First-principles data

At the r²SCAN+U level, VO2 in P-1, no. 2 shows a volume of the unit cell of 167.4 Å³ and a number of atoms in the cell of 15.
At the rev-vdW-DF2 level, Ga3B3N5P in P3m1, no. 156 shows a volume of the unit cell of 118.6 Å³ and a number of atoms in the cell of 12.
At the r²SCAN+rVV10 level, Bi2Cu2Se5 in P63/mmc, no. 194 shows a volume of the unit cell of 442.3 Å³ and a number of atoms in the cell of 18.
At the r²SCANh level, Heusler Co2MnGe shows a volume of the unit cell of 183.7 Å³, a number of atoms in the cell of 16 and a volume per atom of 11.48 Å³.
According to DFT-r2SCAN, La5Ir3Ga2 in I213, no. 199 has a volume of the unit cell (40 atoms) of 993.2 Å³.
According to vdW-DF2, MnGa4 in Im-3m, no. 229 has a volume of the unit cell of 195.5 Å³ and a number of formula units Z of 2.
According to r²SCAN+rVV10, Eu2IBrF2 in P4/nmm, no. 129 has a volume of the unit cell (Z = 2) of 280.6 Å³.
At the DFT-PBE level, YGa4AlN6 in P3m1, no. 156 shows a volume of the unit cell (Z = 1) of 150.9 Å³ and a volume per atom of 12.57 Å³.
According to DFT-r2SCAN, Ga3Al2N5 in P63mc, no. 186 has a volume of the unit cell of 219.8 Å³ and a number of formula units Z of 2.
At the r²SCAN+rVV10 level, K2Pb2Se3 in I213, no. 199 shows a volume of the unit cell of 841.4 Å³ and a number of atoms in the cell of 28.
At the PET-OMat-S (machine-learned potential) level, FeNiB2 in P21/m shows a volume of the unit cell of 63.54 Å³ and a number of formula units Z of 2.
According to PET-OMAD-S (machine-learned potential), Hg2Sn2Bi3As in C2, no. 5 has a volume of the unit cell (Z = 2) of 529.6 Å³ and a volume per atom of 33.10 Å³.